self-consistent phonons (a learned potential corrected by r2SCAN+rVV10, on DFT's structure as the potential relaxed it when warm) run on Zn4BeS5 (I-4m2, No. 119), temperature: 300 finished: SCPH lowest static phonon frequency of the superlattice at room temperature with an interatomic potential corrected to the r2SCAN level = 23 cm^-1, static-limit frequency of the lowest-lying mode that doubles the unit cell, from SCPH at room temperature with a machine-learned potential corrected to the r2SCAN level = 42 cm^-1, static frequency of the lowest-lying zone-centre optic mode at room temperature by SCPH with an interatomic potential corrected to the r2SCAN level = 71 cm^-1, SCPH static frequency of the lowest Γ-point optical mode (if polar) at room temperature with an r2SCAN-corrected MLIP = 71 cm^-1, SCPH anharmonicity parameter σ at room temperature with quantum nuclear motion, using an interatomic potential corrected to the r2SCAN level = 0.24, SCPH atomic volume at room temperature using an r2SCAN-corrected potential = 18.46 Å^3/atom